First-principles data

Compound, Symmetry, Method, Remark, Result, measured
K2ThIrO6, Fm-3m, DFT (r2SCAN), -, net magnetization 0.00 T, -
VO, R3m, r2SCAN+U+rVV10, -, net magnetization 0.00 T, -
Ba2NiIrO6, Fm-3m, r2SCAN+U, -, net magnetization 0.00 T, -
CuFe2O4, Cm, DFT (r2SCAN), -, net magnetization 0.80 T; Fermi-level spin polarization magnitude 95 %; energetic preference for ferromagnetism over the lowest-lying alternative ordering -168 meV per magnetic atom, "CuFe2O4 (tetragonal spinel, I41/amd): saturation magnetisation 0.17 T (298 K, slow cooled)"
rock-salt CoO, Fm-3m, r2SCAN+U, -, net magnetization 0.00 T; energetic preference for ferromagnetism over the lowest-lying alternative ordering -69 meV per magnetic atom, -
CuTiCl6, P-1, r2SCAN+U+rVV10, -, net magnetization 0.00 T; energetic preference for ferromagnetism over the lowest-lying alternative ordering -67 meV per magnetic atom, -
FeF4, P-421m, r2SCAN+U, -, net magnetization 0.00 T; energetic preference for ferromagnetism over the lowest-lying alternative ordering -3.2 meV per magnetic atom, -
Na2MoSiF6, Fm-3m, hybrid DFT (HSE06), -, net magnetization 0.00 T, -
Ac2NiMnO6, C2/m, r2SCAN+U, -, net magnetization 0.48 T; energetic preference for ferromagnetism over the lowest-lying alternative ordering 42 meV per magnetic atom, -
Mn2Se3, P-6m2, DFT (r2SCAN), -, net magnetization 0.82 T; Fermi-level spin polarization magnitude 100 %; energetic preference for ferromagnetism over the lowest-lying alternative ordering 8 meV per magnetic atom, -
Ni5In2Si6O20, P-1, r2SCAN+U, the magnetic order is undecided, net magnetization 0.07 T; energetic preference for ferromagnetism over the lowest-lying alternative ordering -0.5 meV per magnetic atom, -
SrCa5Se, R3m, DFT (r2SCAN), -, net magnetization 0.00 T, -
Tl2AgCuF6, Fm-3m, DFT (r2SCAN), -, net magnetization 0.00 T, -